DFT results

TiTe3 (titanium telluride) [Cmcm] | r²SCAN+rVV10 | E_exfol 23.2 meV/Å^2 | energy of exfoliation 64 meV atom⁻¹ | exfoliation energy relative to a lower-energy bulk stacking 25.1 meV/Å^2 | monolayer density of states at the Fermi level 0.37 per eV per atom | monolayer work function 4.90 eV